Simulation summary

rhombohedral Mo₃As₂P [R32, No. 155] | MS0 | formation energy -0.3 eV atom⁻¹
cubic MgNi₃B(111) surface [Pm3̄m, No. 221] | r²SCAN+rVV10 | work function Φ 4.8 eV
orthorhombic CdZnO₂ [Pna2₁, No. 33], substitutional Cl on the O site (Cl_O), site 4a at 0.1 0.14 0.41 | r²SCAN with HSE06 band edges (remark: further charges may be stable) | (0/+) level relative to the valence band maximum 1.58 eV | (0/+) level's depth below the conduction band minimum 0.02 eV
Cu₃NbSe₄ (100) (P4̄3m)/NaInSe₂ (101̄4) (R3̄m) | r²SCAN+rVV10 with HSE06 band edges | VBO (Cu₃NbSe₄ relative to NaInSe₂) 0.04 eV | CBO (Cu₃NbSe₄ relative to NaInSe₂) 0.41 eV
monoclinic InSbS [Cm, No. 8] | r²SCAN and r²SCAN+rVV10 | highest infrared-active longitudinal optical mode frequency 322 1/cm
TiPtZnIn [F-43m], on the lattice of TiNiZnIn | r2SCAN meta-GGA | lowest optical phonon frequency at Γ (imaginary shown as negative) 128.0 1/cm
Bi2Fe2O7 [Fd-3m] | r²SCAN+U | average Bader charge of Bi 2.03 e | average Bader charge of Fe 1.98 e | average Bader charge of O -1.15 e
Mo(110) on BaF2(110) (fluorite structure) | r²SCAN+rVV10 | equilibrium interface separation deq 2.33 Å